With r²SCAN+rVV10, we obtain for P21/c Ca3WO6(001) on Pmc21 AlGaN2(010) [wurtzite (10-10)] a work of separation W_sep of 1.57 J/m2, a closest atomic contact across the interface of 1.88 Å and an interfacial dipole of -2.29 eV.